{"compound": "Pt2In3", "space_group": "P-3m1", "method": "r²SCAN", "heat of formation [eV per atom]": -0.60}
{"compound": "amorphous Si36.36N18.18O45.45 (at.%)", "system": "C-on-O substitution (CO)", "method": "HSE06", "remark": "this method missed its lab check in oxides; a learned potential made the glass; HSE06 spreads holes too much in silica", "σ of the vertical level E − EV over sites, q = +2 → +1 [eV]": 0.50, "σ of the vertical level E − EV over sites, q = +1 → 0 [eV]": 0.74, "σ of the vertical level E − EV over sites, q = 0 → -1 [eV]": 0.47, "σ of the vertical level E − EV over sites, q = -1 → 0 [eV]": 0.82, "σ of the vertical level E − EV over sites, q = -2 → -1 [eV]": 0.58}